First-principles data

| compound | space group | functional | remark | result |
|---|---|---|---|---|
| Ti6Ge | Cmcm | DFT-r2SCAN | - | largest atomic moment 0.75 μB; magnetisation 0.00 T; size of the spin polarisation at Fermi level 0.00 % |
| ZnV5(PO4)4 | C2/m | r2SCAN+U | - | largest atomic moment 2.18 μB; magnetisation 0.00 T; lead of parallel spins over the best other order -189 meV per magnetic atom |
| La2AuZnGe2 | Pmm2, no. 25 | DFT-r2SCAN | the magnetic order is undecided | largest atomic moment 0.05 μB; magnetisation 0.02 T; size of the spin polarisation at Fermi level 5 % |
| Cr6Ga2GeCN2 | R-3m, no. 166 | DFT-r2SCAN | the magnetic order is undecided | largest atomic moment 3.22 μB; magnetisation 0.00 T; size of the spin polarisation at Fermi level 0.00 %; lead of parallel spins over the best other order -172 meV per magnetic atom |
| YMnO2(BO3) | P3c1 | r2SCAN+U | the magnetic order is undecided | largest atomic moment 2.74 μB; magnetisation 0.00 T; lead of parallel spins over the best other order -4 meV per magnetic atom |
| Cr2SnO5 | Pnna, no. 52 | r2SCAN+U+rVV10 | - | largest atomic moment 2.39 μB; magnetisation 0.00 T; lead of parallel spins over the best other order -68 meV per magnetic atom |
| MnTi4(PO4)6 | R-3 | r2SCAN+U | the magnetic order is undecided | largest atomic moment 4.37 μB; magnetisation 0.13 T; lead of parallel spins over the best other order 0.0 meV per magnetic atom |
| TiNb3S6 | Pm, no. 6 | r2SCAN+rVV10 | the magnetic order is undecided | largest atomic moment 0.21 μB; magnetisation 0.00 T; size of the spin polarisation at Fermi level 0.00 %; lead of parallel spins over the best other order -1 meV per magnetic atom |
| FeP3N6 | Pna21 | r2SCAN+rVV10 | - | largest atomic moment 3.61 μB; magnetisation 0.00 T; lead of parallel spins over the best other order -46 meV per magnetic atom |
| U4Co4GaAl | Pmmm, no. 47 | DFT-r2SCAN | the magnetic order is undecided | largest atomic moment 1.53 μB; magnetisation 0.00 T; size of the spin polarisation at Fermi level 0.00 % |
| Mn5Sn7 | I4mm, no. 107 | DFT-r2SCAN | the magnetic order is undecided | largest atomic moment 3.65 μB; magnetisation 0.50 T; size of the spin polarisation at Fermi level 17 %; lead of parallel spins over the best other order -59 meV per magnetic atom |
| BaMnO2 | Imma, no. 74 | DFT-r2SCAN | - | largest atomic moment 3.33 μB; magnetisation 0.00 T; lead of parallel spins over the best other order -256 meV per magnetic atom |